DFT results

Crystal; Symmetry; Theory; Result
Ga2PSb; Cm; PBEsol; cell volume (16 atoms) 384.7 Å³
TaNbV2O10; Pm; PBEsol; "unit-cell volume 174.2 Å³; number of atoms in the cell 14"
niobium ruthenium boride (NbRuB3); Cmcm; r2SCAN; conventional cell volume (Z = 4) 188.4 Å³
Be2CdRbCsO4; Cm; r2SCAN; "cell volume V 256.5 Å³; number of atoms in the cell 18; volume per atom 14.25 Å³"
Si3C2Ge; I-4m2; MACE-MPA-0 (machine-learned potential); unit cell volume (12 atoms) 159.7 Å³
BiY4O4I; P4/mmm; r2SCAN+rVV10; "cell volume V 195.2 Å³; number of atoms in the cell 10"
barium hafnium niobium oxide (Ba3HfNb2O9); P4/mmm; r2SCAN; "volume of the conventional unit cell 209.9 Å³; number of formula units Z 1"
rutile CrO2; P4_2/mnm; PBEsol; "unit cell volume 55.81 Å³; number of formula units Z 2; volume per atom 9.302 Å³"
ZnTi2C MAX phase; -; r2SCAN; conventional cell volume (8 atoms) 109.5 Å³
Ga2CaAsPO7; R3; PBEsol; unit-cell volume (hexagonal axes, Z = 3) 537.9 Å³
Zn3CuS4; P-43m; PET-OMAD-S (machine-learned potential); unit cell volume (8 atoms) 149.0 Å³
ScVN2; P63/mmc; r2SCAN+rVV10; unit-cell volume (8 atoms) 76.96 Å³
cesium rubidium zinc antimonide (CsRbZn2Sb2); P-3m1; r2SCAN; cell volume (6 atoms) 210.6 Å³
copper vanadium oxide (Cu2V4O11); C2/m; r2SCAN+U+rVV10; "unit cell volume (34 atoms) 416.8 Å³; volume per atom 12.26 Å³"
Ga2B4N5As; Cm; r2SCAN+rVV10; cell volume V (Z = 2) 306.0 Å³
barium strontium vanadium sulfide (BaSrVS4); P2_1/m; r2SCAN+rVV10; conventional cell volume (14 atoms) 362.7 Å³